Computed values

## tetragonal Hg2SiO4 [I41/a]
HSE06 results
net magnetic moment: 0.00 μB per formula unit

## Sr8Pd2Ga [Cm]
r2SCAN results
net magnetic moment: 0.90 μB per formula unit

## tetragonal FrMnAs [P4/nmm]
HSE06 results
net magnetic moment: 0.00 μB per formula unit

## monoclinic GeVMoO6 [Pc]
r2SCAN+U results
net magnetic moment: 0.00 μB per formula unit

## monoclinic MnFe3Ni6 [P21/m]
r2SCAN results
net magnetic moment: 16.51 μB per formula unit

## orthorhombic MnFe14Al [Cmmm]
r2SCAN results
net magnetic moment: 36.30 μB per formula unit

## Sr2PdPtO6 [P21/m]
r2SCAN+rVV10 results
net magnetic moment: 0.00 μB per formula unit

## orthorhombic LuMgAl [Imma]
PBE results
net magnetic moment: 0.00 μB per formula unit

## trigonal BaBe2NiB2O6F2 [P-3]
PBEsol results
remark: another spin order may be lower
net magnetic moment: 2.00 μB per formula unit

## BaMgWO5 [P-1]
r2SCAN results
net magnetic moment: 0.00 μB per formula unit

## hexagonal Zn2In2S5 [P63mc]
r2SCAN+rVV10 results
net magnetic moment: 0.00 μB per formula unit

## Pt4Ge [Cmmm]
PBEsol results
net magnetic moment: 0.00 μB per formula unit

## orthorhombic AsVO4 [Cmcm]
HSEsol results
remark: other calculations of this phase find no net moment
net magnetic moment: 2.00 μB per formula unit

## rhombohedral RbTiTe2 [R3m]
r2SCAN+rVV10 results
remark: the magnetic order is undecided
net magnetic moment: 0.00 μB per formula unit

## tetragonal EuPt2In6Al [I4/mmm]
PBE+U results
net magnetic moment: 0.00 μB per formula unit

## Ba3Sn [P63/m]
r2SCAN results
net magnetic moment: 0.00 μB per formula unit

## trigonal TiCr2Mo3N6 [P-31m]
PBE results
remark: another spin order may be lower
net magnetic moment: 2.20 μB per formula unit

## orthorhombic InSeCl [Pmmn]
r2SCAN+rVV10 results
net magnetic moment: 0.00 μB per formula unit

## orthorhombic BaLaFeMoO6 [Amm2]
r2SCAN+U results
net magnetic moment: 0.00 μB per formula unit

## KLaCo4P4 [P4/mmm]
r2SCAN results
remark: the magnetic order is undecided
net magnetic moment: 0.00 μB per formula unit

## tetragonal YFeCrSi2 [I-4m2]
r2SCAN results
remark: other calculations of this phase find no net moment
net magnetic moment: 3.90 μB per formula unit

## orthorhombic Pa2NHTe2 [Ibam]
r2SCAN results
net magnetic moment: 2.00 μB per formula unit

## orthorhombic CsLiPu2Se4 [Cmcm]
r2SCAN+rVV10 results
net magnetic moment: 0.00 μB per formula unit

## NaCeBr5 [I-4]
r2SCAN+rVV10 results
net magnetic moment: 0.00 μB per formula unit